hexagonal Pt1 Si1 Ti1 (P6₃mc, #186) by AM05 → volume per atom 14.9 Å^3/atom
trigonal Cl6 Na1 Pu1 V1 (P-31c, #163) by r2SCAN+U → volume per atom 26.5 Å^3/atom
tetragonal Ge3 Ti4 V1 (I4/mcm, #140) by PBEsol → lowest zone-centre optic mode frequency (negative when imaginary) 112.0 cm^-1
BaTaAg (Pmmn) by r2SCAN → E_f -0.12 eV/atom
trigonal Ni1 Se4 V2 (P-3m1, #164) by r2SCAN+rVV10 → modulus of the vanadium nuclear quadrupole coupling e²Qq/h 5.70 MHz, highest NQR transition frequency for V 1.22 MHz
monoclinic Ga1 In1 Se3 (P2₁/m, #11) by r2SCAN+rVV10 shifted to the HSE06 gap → computed blueshift of the absorption onset from the bandgap 0.42 eV, E_onset (direct absorption, α = 10/μm) 2.73 eV, α at 589 nm (direct transitions only) 0.48 per μm, ideal solar cell efficiency for a 0.5 μm thick absorber with direct absorption only 15.3 %
trigonal La1 O6 Pt1 Sb1 (P312, #149) by B3LYP → computed VBM–CBM gap 4.49 eV
SbBSe (R-3m) by HSEsol → computed VBM–CBM gap 0.00 eV
MgHgTe2 (R3m) by Boltzmann equation in r2SCAN+rVV10 → anisotropy factor κ_lat(max)/κ_lat(min) at T = 300 K from the BTE with the r2SCAN meta-GGA 1.57, lattice contribution to the thermal conductivity along the least conducting axis at 300 K, calculated by solving the BTE with the r²SCAN functional 1.13 W/mK, mean phonon Γ/ω (r2SCAN+vdW, 300 K) 5.8 %, average κ_L at 300 K (BTE, r2SCAN) 1.56 W/mK
Pn-3m Cu₂O(110) with an I4/m XeIF₇(112) overlayer by r2SCAN+rVV10 → shortest interfacial contact distance 1.88 angstrom
orthorhombic B10 Ca2 Ir1 (Pbam, #55) by r2SCAN → electronic DOS at the Fermi energy 0.17 per eV per atom
Bi2 Pb2 S5, freestanding sheet, bilayer, 0° twist, S over deeper-lying S by LDA → E_vac − E_VBM 6.21 eV